Simulation summary

crystal, symmetry, method, result
Cr3Mo, Fm-3m, PET-OMAD-S (machine-learned potential), average linear thermal expansion coefficient at room temperature 6.978 ×10⁻⁶ K⁻¹; overall Grueneisen parameter (T = 300 K) 1.728; isobaric heat capacity Cp at room temperature 90.76 J/(mol K); standard entropy at 298.15 K 98.12 J/(mol K)
ordered LaSb0.25P0.75, Pm-3m, PET-OMAD-S (machine-learned potential), average linear thermal expansion coefficient at room temperature 11.68 ×10⁻⁶ K⁻¹; overall Grueneisen parameter (T = 300 K) 1.860; isobaric heat capacity Cp at room temperature 49.32 J/(mol K); standard entropy at 298.15 K 86.40 J/(mol K)
LiPSr, P63/mmc, "PET-OMAD, quasi-harmonic to first order, at constant pressure (on a structure that the potential relaxed and DFT didn't)", molar heat capacity Cp at room temperature using a machine-learning force field 68.1 J/(mol K)
Ir3NTa2Zr3, P63/mcm, "PBEsol, quasi-harmonic to first order, at constant pressure, with the electrons' part, if any", PBEsol specific heat at constant pressure at room temperature 214.2 J/(mol K)